First-principles data

DFT (r2SCAN) predicts that SiC [#61] has a Fröhlich αe of 0.38, a large-polaron binding energy Ep (electrons) of 45.9 meV, an effective mass of the large electron polaron of 0.448 m₀, an electronic dielectric constant used for the polaron calculation of 6.46, a static relative permittivity εs entering the polaron model of 10.0 and a mode-averaged longitudinal polar-optical phonon energy of 120 meV.